sinoite (Si$_2$N$_2$O), B-C pair (BSi–CN); r2SCAN (remark: B_Si–C_N(+2) has rearranged away from the named sites; the host may rearrange around B_Si–C_N(+2); B_Si–C_N can rearrange into a lower defect); association energy for $\mathrm{B_{Si}}$ (q = +1) + $\mathrm{C_{N}}$ (q = +1) → ($\mathrm{B_{Si}}$–$\mathrm{C_{N}}$) (q = +2) (energy released on pairing): 1.58 eV